Crystal	Symmetry	Theory	Result
RbMgH2F	No. 123	PET-MAD-S 1.6 (machine-learned potential)	unit cell volume (5 atoms) 67.84 Å³
tungsten(IV) telluride	No. 190	r²SCAN+D4	unit cell volume 2123 Å³; number of atoms in the cell 78
cerium dialuminide	No. 227	vdW-DF2	unit cell volume 536.2 Å³; number of atoms in the cell 24
NbPd2	No. 69	HSE06	unit cell volume (Z = 4) 189.0 Å³
C14H10Cl4FeO2S7	P-1	MACE-MPA-0+D3(BJ) (machine-learned potential)	unit cell volume 1164 Å³; number of atoms in the cell 76
CaPt3P	No. 99	PBEsol	unit cell volume (Z = 1) 85.77 Å³
Y3Ga2Al	No. 62	r²SCAN	unit cell volume 582.5 Å³; number of formula units Z 4
Au2In3Ag	No. 160	PBEsol	unit cell volume (hexagonal axes) 401.8 Å³; number of atoms in the cell 18
SrZrO3	Pnma	r²SCAN	unit cell volume 277.8 Å³; number of atoms in the cell 20
Sn2ZrS5Se	No. 156	rev-vdW-DF2	unit cell volume (9 atoms) 210.1 Å³; volume per atom 23.35 Å³
Al5Ga3Sb4As4	No. 8	HSE06	unit cell volume 850.8 Å³; number of formula units Z 2
Sr2CdZnO2S2	No. 156	BLYP	unit cell volume 173.7 Å³; number of formula units Z 1
HfNb2	I4/mmm	r²SCAN	unit cell volume (Z = 2) 116.5 Å³
AlB2-type yttrium disilicide	-	MACE-MPA-0 (a learned potential that was trained on PBE), at its own relaxed structure and not DFT's	unit cell volume (3 atoms) 57.96 Å³
CdI2-type platinum(IV) selenide	-	rev-vdW-DF2	unit cell volume 64.08 Å³; number of atoms in the cell 3
Zr2AgNi3In2	No. 115	PBEsol	unit cell volume (8 atoms) 128.4 Å³
Pt2CdAl	No. 123	r²SCAN	unit cell volume 62.67 Å³; number of formula units Z 1
LaAuOS	No. 4	r²SCAN	unit cell volume 387.8 Å³; number of atoms in the cell 16
SrBi4Ti4O15	I4/mmm	HSE06	unit cell volume (Z = 2) 590.4 Å³
titanium	No. 191	PET-MAD-S 1.6 (machine-learned potential)	unit cell volume (3 atoms) 51.35 Å³
Li3NpTi2Se6	No. 12	r²SCAN	unit cell volume (Z = 2) 503.0 Å³; volume per atom 20.96 Å³
Ba2HfZrO6	No. 225	r²SCAN	unit cell volume (40 atoms) 586.3 Å³
A15 V3Ir	No. 223	PBE	unit cell volume (Z = 2) 109.3 Å³; volume per atom 13.67 Å³
Sc6HfZr	Pmm2	HSE06	unit cell volume 195.1 Å³; number of atoms in the cell 8
Hf3V4Fe3Si6	No. 189	PBE	unit cell volume (Z = 1) 231.5 Å³
Hf5Ir	No. 12	PBEsol	unit cell volume 238.2 Å³; number of formula units Z 2; volume per atom 19.85 Å³
MgLaPd2	R-3m	r²SCAN+SOC	unit cell volume (hexagonal axes, 12 atoms) 261.2 Å³
Ni15PtGe4	No. 123	r²SCAN	unit cell volume (Z = 1) 224.4 Å³
WNbSi4C6	P3m1	PBEsol	unit cell volume 136.1 Å³; number of formula units Z 1
MoReTe4	No. 187	PBE+D3(BJ)	unit cell volume (6 atoms) 145.3 Å³
HfZr5B3N2	No. 8	PBEsol	unit cell volume 314.9 Å³; number of atoms in the cell 22
barium manganese carbonate	No. 176	r²SCAN+rVV10	unit cell volume 255.4 Å³; number of atoms in the cell 20